Computed values

Zr2N2Te (P4_2/nmc, no. 137) was studied in DFT (r2SCAN), where its net magnetization equals 0.00 μ_B/atom.
NiRuTe4 (P21/c) was studied in DFT (r2SCAN), where its net magnetization equals 0.00 μ_B/atom.
K4CuIn5Se10 (I-4, no. 82) was studied in r2SCAN+rVV10, where its net magnetization equals 0.00 μ_B/atom.
Er2NiIn2Sn4 (Cmmm, no. 65) was studied in r2SCAN+rVV10 (remark: 4f moments left out), where its net magnetization equals 0.00 μ_B/atom.
Within r2SCAN+U+rVV10, CsScVBr6 (P312, no. 149) is found to have a net magnetization of 0.33 μ_B/atom.
Tl2TcI2Br4 (C2/m) was studied in r2SCAN+rVV10, where its net magnetization equals 0.00 μ_B/atom.
Within DFT (r2SCAN), Co2RuNiCu3 (Fmm2, no. 42) (I4mm ordered phase, 40% dissimilar pairs) is found to have a net magnetization of 0.65 μ_B/atom.
LiSr3Tl (Cmcm, no. 63) was studied in DFT (PBEsol), where its net magnetization equals 0.00 μ_B/atom.
Within DFT (r2SCAN), CaY5 (Amm2, no. 38) is found to have a net magnetization of 0.00 μ_B/atom.
Pd7Cu2 (C2/m, no. 12) was studied in DFT (r2SCAN), where its net magnetization equals 0.11 μ_B/atom.
LaV2O6 (C2/m) (on the lattice of ScV2O6) was studied in DFT (PBEsol), where its net magnetization equals 0.11 μ_B/atom.
Pt2NiGa (P4/mmm, no. 123) (+6.75% shear deformation between [001] and [100]) was studied in DFT (r2SCAN), where its net magnetization equals 0.22 μ_B/atom.